Calculated properties

Within PBEsol+DMFT, Zr5MoN6 [P-6m2] is found to have a coefficient of the T-linear term in the electronic heat capacity of 13.82 mJ/(mol K²).

Ni12AlAgCu2 [P-1] (+1.5% (010) biaxial strain) was studied in PBEsol+DMFT, where its coefficient of the T-linear term in the electronic heat capacity equals 173.8 mJ/(mol K²).

Within PBEsol+DMFT, LaPt2PdSi2 [P-3m1] is found to have a coefficient of the T-linear term in the electronic heat capacity of 6.780 mJ/(mol K²).

PdNi6 [R-3m] was studied in PBEsol+DMFT, where its coefficient of the T-linear term in the electronic heat capacity equals 175.21 mJ/(mol K²).

TiSe [P63/mmc] was studied in PBEsol+DMFT, where its coefficient of the T-linear term in the electronic heat capacity equals 3.744 mJ/(mol K²).

W4MoC5 [Amm2] was studied in PBEsol+DMFT, where its coefficient of the T-linear term in the electronic heat capacity equals 3.67 mJ/(mol K²).

Within PBEsol+DMFT, NaRuFeP2 [I-4m2] is found to have a coefficient of the T-linear term in the electronic heat capacity of 10.710 mJ/(mol K²).

the (100) ScRuPtSn surface [I-4m2] (t_film = 4.3 Å) was studied in PBEsol+DMFT, where its coefficient of the T-linear term in the electronic heat capacity equals 3.428 mJ/(mol K²).

Ti4CuAg [P4/mmm] was studied in PBEsol+DMFT, where its coefficient of the T-linear term in the electronic heat capacity equals 10.164 mJ/(mol K²).

Within PBEsol+DMFT, V5MnNi4 [P4/mmm] is found to have a coefficient of the T-linear term in the electronic heat capacity of 53.38 mJ/(mol K²).

Within PBEsol+DMFT, CoPt3 [R-3m] is found to have a coefficient of the T-linear term in the electronic heat capacity of 65.60 mJ/(mol K²).

Within PBEsol+DMFT, Fe2NiB [I-4] is found to have a coefficient of the T-linear term in the electronic heat capacity of 66.12 mJ/(mol K²).

MnAl2Ga [P63/mmc] was studied in PBEsol+DMFT, where its coefficient of the T-linear term in the electronic heat capacity equals 21.532 mJ/(mol K²).

PdV2Te6 [C2/m] was studied in PBEsol+DMFT, where its coefficient of the T-linear term in the electronic heat capacity equals 52.704 mJ/(mol K²).

Within PBEsol+DMFT, Nb5Mo4Co [P4/mmm] is found to have a coefficient of the T-linear term in the electronic heat capacity of 19.05 mJ/(mol K²).

Ta3MoC4 [Pm-3m] was studied in PBEsol+DMFT, where its coefficient of the T-linear term in the electronic heat capacity equals 8.536 mJ/(mol K²).

WZr4TiN6 [P4mm] was studied in PBEsol+DMFT, where its coefficient of the T-linear term in the electronic heat capacity equals 11.99 mJ/(mol K²).

Within PBEsol+DMFT, a film, in (010) orientation, of IrRhAl4 (thickness t ≈ 7 Å (ordered-cell indices)) is found to have a coefficient of the T-linear term in the electronic heat capacity of 5.118 mJ/(mol K²).

The (100) surface of TmFe2Si2 [I4/mmm] (3.9 Å film) was studied in PBEsol+DMFT, where its coefficient of the T-linear term in the electronic heat capacity equals 60.65 mJ/(mol K²).

Within PBEsol+DMFT, V3MoSi2 [Fmm2] is found to have a coefficient of the T-linear term in the electronic heat capacity of 23.010 mJ/(mol K²).

the (110) Mg2TiAu3 surface [P4/mmm] (t_film = 8.9 Å) was studied in PBEsol+DMFT, where its coefficient of the T-linear term in the electronic heat capacity equals 21.576 mJ/(mol K²).

Within PBEsol+DMFT, Ti3Fe6In2Ga [Immm] is found to have a coefficient of the T-linear term in the electronic heat capacity of 74.52 mJ/(mol K²).

Within PBEsol+DMFT, Co5Ir7 [Cmmm] is found to have a coefficient of the T-linear term in the electronic heat capacity of 68.98 mJ/(mol K²).

NbPdZn2 [P4/mmm] was studied in PBEsol+DMFT, where its coefficient of the T-linear term in the electronic heat capacity equals 4.704 mJ/(mol K²).